DFT results

strained cells' stresses (r2SCAN+rVV10) predicts that Sr2CdN2 (I4/mmm) (temperature: 300, bands: hse06, carriers: holes, doping: 19) has a longitudinal elastic modulus (AMSET input) of 123 GPa.
strained cells' stresses (PBEsol) gives Tm2O2Se (P-3m1) (temperature: 300, carriers: holes, doping: 19) a longitudinal elastic modulus (AMSET input) of 226 GPa.
strained cells' stresses (r2SCAN+rVV10) predicts that tetragonal thallium monosulfide (I4/mcm, no. 140) has a longitudinal elastic modulus (AMSET input) of 54 GPa.
strained cells' stresses (r2SCAN) predicts that the cadmium zinc sulfide CdZn3S4 (P-43m, no. 215) has a longitudinal elastic modulus (AMSET input) of 112 GPa.
strained cells' stresses (r2SCAN+rVV10) predicts that the Cs-Au-Bi compound Cs3Au3Bi2 (R-3m, no. 166) has a longitudinal elastic modulus (AMSET input) of 29 GPa.
strained cells' stresses (r2SCAN) predicts that the lithium copper indium sulfide LiCuIn2S4 (I-4, no. 82) has a longitudinal elastic modulus (AMSET input) of 85 GPa.
strained cells' stresses (r2SCAN) predicts that the silver magnesium indium sulfide AgMg2InS4 (Pmn21, no. 31) (temperature: 300, bands: hse06, carriers: holes, doping: 19) has a longitudinal elastic modulus (AMSET input) of 82 GPa.
strained cells' stresses (r2SCAN+rVV10) gives AgCd2InSe4 (Pmn21) (temperature: 300, carriers: electrons, doping: 19) a longitudinal elastic modulus (AMSET input) of 71 GPa.
strained cells' stresses (r2SCAN) predicts that RbSnSiH (P3m1, no. 156) (temperature: 300, bands: hse06, carriers: electrons, doping: 19) has a longitudinal elastic modulus (AMSET input) of 54 GPa.
strained cells' stresses (r2SCAN) gives CuBe2BS4 (Pmn21, no. 31) a longitudinal elastic modulus (AMSET input) of 200 GPa.
strained cells' stresses (r2SCAN+rVV10) predicts that thallium indium diselenide (TlInSe2) (R3m, no. 160) (temperature: 600, carriers: electrons, doping: 19) has a longitudinal elastic modulus (AMSET input) of 78 GPa.
strained cells' stresses (r2SCAN+rVV10) predicts that Al2GeI2 (I-4m2, no. 119) (temperature: 300, bands: hse06, carriers: holes, doping: 19) has a longitudinal elastic modulus (AMSET input) of 42 GPa.
strained cells' stresses (r2SCAN) predicts that sulvanite-type Cu3NbS4 (P-43m) (temperature: 300, bands: hse06, carriers: electrons, doping: 19) has a longitudinal elastic modulus (AMSET input) of 80 GPa.
strained cells' stresses (r2SCAN+rVV10) predicts that RbBrCl (I4/mmm, no. 139) has a longitudinal elastic modulus (AMSET input) of 19 GPa.